Calculated properties

Crystal & Space group & Theory & Remark & Result \\
\hline
CsMgAuSe2 & P2/c & DFT-PBEsol & doubtful: it relaxed to a cell whose proportions differ from the given one's by over 8% & conventional cell volume 288.2 Å³; number of formula units Z 2 \\
rock-salt HfC & Fm-3m & DFT (r2SCAN) & - & conventional cell volume (Z = 4) 99.50 Å³ \\